First-principles data

Al on Zn's site in chalcopyrite ZnSnP2 [I-42d] (in the growth that favours it most) was studied in r²SCAN with HSE06 band edges, where its formation energy with Fermi level in mid gap equals 0.21 eV.
Within r²SCAN with HSE06 band edges, Si on B's site in Al7BN8 [Cm] (in the growth that favours it most) is found to have a formation energy with Fermi level in mid gap of -2.48 eV.
A fluorine atom occupying a selenium lattice site (F_Se) in alpha-GeSe [Pnma] (at the allowed chemical potentials that minimize its formation energy) was studied in r²SCAN+rVV10 with HSE06 band edges, where its formation energy with Fermi level in mid gap equals 1.43 eV.
Within r²SCAN with HSE06 band edges, antisite tin on the zinc sublattice (Sn_Zn) in SnZnCu₂S₄ [I-42m] (at the allowed chemical potentials that minimize its formation energy) (remark: further charges may be stable) is found to have a formation energy with Fermi level in mid gap of 1.18 eV.
Within r²SCAN+rVV10 with HSE06 band edges, a native tellurium interstitial (Teᵢ) in NaKTe [Pnma] (at the allowed chemical potentials that minimize its formation energy) is found to have a formation energy with Fermi level in mid gap of 1.38 eV.
Within r²SCAN+rVV10 with HSE06 band edges, a vacant selenium site (Va_Se) in In₂Te₂Se [Cc] (at the allowed chemical potentials that minimize its formation energy) is found to have a formation energy with Fermi level in mid gap of 0.61 eV.
Within r²SCAN with HSE06 band edges, an interstitial hydrogen atom (Hᵢ) in zinc-blende SiC (at the allowed chemical potentials that minimize its formation energy) is found to have a formation energy with Fermi level in mid gap of 2.40 eV.
Within r²SCAN with HSE06 band edges, F on O's site in β-TaON [P21/c] (in the growth that favours it most) (remark: further charges may be stable) is found to have a formation energy with Fermi level in mid gap of -0.85 eV.